Calculated properties

Ti$_{6}$C$_{3}$ON$_{2}$ in C2/m
functional: r2SCAN
unscreened intraband plasma energy: 4.72 eV
minimum unscreened plasma energy over polarizations: 4.07 eV
lowest plasmon energy: 12.14 eV
opaque-surface solar absorptance α$_{sol}$: 44 %
daylight transmission at 10 nm thickness: 53 %
hyperbolic spectral bandwidth Δ(ħω): 0.00 eV

Y$_{2}$Cu$_{4}$AlSi$_{3}$ in P$\bar{4}$m2
functional: r2SCAN
unscreened intraband plasma energy: 4.75 eV
minimum unscreened plasma energy over polarizations: 4.29 eV
lowest plasmon energy: 15.87 eV
opaque-surface solar absorptance α$_{sol}$: 45 %
daylight transmission at 10 nm thickness: 28 %
hyperbolic spectral bandwidth Δ(ħω): 0.00 eV

HfTaSi$_{2}$As$_{2}$ in P4mm
functional: r2SCAN
unscreened intraband plasma energy: 3.81 eV
minimum unscreened plasma energy over polarizations: 2.05 eV
lowest plasmon energy: 20.11 eV
opaque-surface solar absorptance α$_{sol}$: 51 %
daylight transmission at 10 nm thickness: 25 %
hyperbolic spectral bandwidth Δ(ħω): 0.00 eV

HfPdAg in C2/m
functional: r2SCAN
unscreened intraband plasma energy: 4.24 eV
minimum unscreened plasma energy over polarizations: 3.92 eV
lowest plasmon energy: 11.33 eV
opaque-surface solar absorptance α$_{sol}$: 54 %
daylight transmission at 10 nm thickness: 27 %
hyperbolic spectral bandwidth Δ(ħω): 0.00 eV

Ba$_{3}$Ga$_{5}$ in P6$_{3}$/mmc
functional: r2SCAN
unscreened intraband plasma energy: 2.68 eV
minimum unscreened plasma energy over polarizations: 2.43 eV
lowest plasmon energy: 10.52 eV
opaque-surface solar absorptance α$_{sol}$: 47 %
daylight transmission at 10 nm thickness: 21 %
hyperbolic spectral bandwidth Δ(ħω): 0.00 eV

Ba$_{4}$AsSBr$_{2}$ in P2/m
functional: r2SCAN+rVV10
unscreened intraband plasma energy: 2.85 eV
lowest plasmon energy: 1.26 eV
width of the transparency window above the plasmon: 0.85 eV
opaque-surface solar absorptance α$_{sol}$: 73 %
daylight transmission at 10 nm thickness: 82 %
hyperbolic spectral bandwidth Δ(ħω): 0.00 eV

Sr$_{5}$YZn$_{6}$ in Cmmm
functional: r2SCAN
unscreened intraband plasma energy: 3.59 eV
minimum unscreened plasma energy over polarizations: 2.98 eV
lowest plasmon energy: 10.11 eV
quasi-static Q$_{LSPR}$ (−ε$_{1}$/ε$_{2}$) at 633 nm: 0.27
opaque-surface solar absorptance α$_{sol}$: 35 %
daylight transmission at 10 nm thickness: 33 %

Ti$_{4}$W$_{2}$Si$_{3}$C$_{3}$ in C2/c
functional: r2SCAN
unscreened intraband plasma energy: 3.48 eV
minimum unscreened plasma energy over polarizations: 2.59 eV
lowest plasmon energy: 21.80 eV
opaque-surface solar absorptance α$_{sol}$: 44 %
daylight transmission at 10 nm thickness: 28 %
hyperbolic spectral bandwidth Δ(ħω): 0.00 eV

Ni$_{5}$Zn$_{2}$Ge in I4/mmm
functional: r2SCAN
unscreened intraband plasma energy: 4.81 eV
minimum unscreened plasma energy over polarizations: 4.30 eV
lowest plasmon energy: 16.88 eV
quasi-static Q$_{LSPR}$ (−ε$_{1}$/ε$_{2}$) at 633 nm: 0.56
opaque-surface solar absorptance α$_{sol}$: 38 %
daylight transmission at 10 nm thickness: 31 %

Rh$_{3}$S$_{8}$ in R$\bar{3}$
functional: r2SCAN
unscreened intraband plasma energy: 2.14 eV
minimum unscreened plasma energy over polarizations: 1.26 eV
opaque-surface solar absorptance α$_{sol}$: 59 %
daylight transmission at 10 nm thickness: 28 %
avg. Im ε$_{inter}$ for λ from 800 to 2500 nm: 5.3

Au$_{2}$InSb in Pm
functional: r2SCAN
unscreened intraband plasma energy: 7.42 eV
minimum unscreened plasma energy over polarizations: 6.58 eV
lowest plasmon energy: 11.10 eV
quasi-static Q$_{LSPR}$ (−ε$_{1}$/ε$_{2}$) at 633 nm: 1.2
opaque-surface solar absorptance α$_{sol}$: 21 %
daylight transmission at 10 nm thickness: 17 %

Ca3Cu4Al4 in I-43m
functional: r2SCAN
unscreened intraband plasma energy: 2.96 eV
lowest plasmon energy: 11.67 eV
quasi-static Q$_{LSPR}$ (−ε$_{1}$/ε$_{2}$) at 633 nm: 0.45
opaque-surface solar absorptance α$_{sol}$: 38 %
daylight transmission at 10 nm thickness: 24 %
avg. Im ε$_{inter}$ for λ from 800 to 2500 nm: 40